r²SCAN+rVV10 gives LiBiP₂Se₆ (R3̄) a formation energy relative to the convex hull of 0.0 meV per atom, an E_coh of 3.20 eV atom⁻¹, a mass density of 4.93 g/cm³ and an E_form (SOC) of -0.427 eV atom⁻¹.
r²SCAN + spin-orbit coupling predicts that InSbSe₄ (P2/m) (remark: The undoped crystal's own electrons and holes change the coefficient by 10 μV/K or more up to 10²⁰ per cm³ at 300 K, up to 10²¹ at 600 K and up to 10²¹ at 900 K, and the second set's often at heavier doping and lower temperature too. Those values, of which some even have their sign reversed, hang on the overlap, and on giving electrons and holes the same relaxation time. r2SCAN can close a real gap. HSE06 gives these bands a gap of 0.11 eV) has a number density of carriers of each sign without doping at 300 K of 1.4e+20 cm^-3, a number density of carriers of each sign without doping at 600 K of 1.9e+20 cm^-3 and a number density of carriers of each sign without doping at 900 K of 2.8e+20 cm^-3.
r2SCAN predicts that Ag₂Ga₃Sn (Cmcm) has a nearest-neighbour spacing d(Ga–Ga) of 2.70 Å, a shortest Ag–Ga distance of 2.75 Å and a shortest Ga–Sn distance of 2.78 Å.
r2SCAN gives Sr₃Be₂ZnSi₃(001) (Cmcm) a workfunction of 1.9 eV.
r²SCAN+rVV10 predicts that KBi₂ (Fd3̄m) has a K phonon band center of 92 1/cm and a Bi phonon band center of 57 1/cm.
r2SCAN gives TaNi₃S₄ (P4̄3m) a Ni spin moment magnitude (with SOC) of 0.82 μ_B and a total spin moment (SOC included) of 2.99 μB per formula unit.
r²SCAN with HSE06 band edges predicts that the ErAu–6H-SiC (0001) interface (remark: this method failed its lab check; 4f levels left out) has a Schottky barrier Φn of 1.19 eV and a Schottky barrier Φp of 1.72 eV.
r²SCAN+rVV10 gives amorphous Hf49Ti26Al18Sc7 oxide (remark: a learned potential made the glass) a ρ of 6.869 g/cm³, an E-modulus of 151.602 GPa, an average cation coordination of 5.942, an average bond length d_avg of 2.019 Å and a formation energy of -3.542 eV atom⁻¹.